DFT results

r²SCAN+U gives bismuth ferrite (BiFeO3) (R-3c, no. 167) a total spin moment per formula unit of 0.00 μB.
r2SCAN meta-GGA predicts that the barium tantalum selenide BaTa2Se4 (Pbcm, no. 57) has a magnetic moment of 0.00 μB/formula unit.
r2SCAN meta-GGA gives Ta2O3F3 (R-3m) a net moment of 0.00 μB/formula unit.
DFT-LDA gives the Fe-Co-Ni compound Fe2CoNi (P4/mmm, no. 123) a total spin moment of 7.58 μB/formula unit.
r²SCAN+rVV10 gives the barium europium magnesium telluride BaEuMgTe3 (Cmcm, no. 63) a total magnetic moment of 7.00 μB per formula unit.
r2SCAN meta-GGA predicts that A15 Ta3Au (remark: the magnetic order is undecided) has a net moment per formula unit of 0.43 μB.
HSE06+D3 gives C16H24I4CuN2 (C2, no. 5) (remark: another spin order may be lower) a net magnetic moment of 1.00 μB/formula unit.
r²SCAN+D4 gives Hg2AsOF5 (Pm, no. 6) a net magnetic moment of 0.00 μB per formula unit.
r2SCAN meta-GGA gives magnetoplumbite-type SrGa6Al6O19 a net magnetic moment of 0.00 μB per formula unit.
r2SCAN meta-GGA predicts that Cu4I3Br (Cm, no. 8) has a magnetic moment of 0.00 μB per formula unit.
r2SCAN meta-GGA gives VMo3S7Se (P3m1) (remark: another spin order may be lower) a net magnetic moment of 0.96 μB per formula unit.
r²SCAN+rVV10 gives CdZn3Se4 (Pmn21) a magnetic moment per formula unit of 0.00 μB.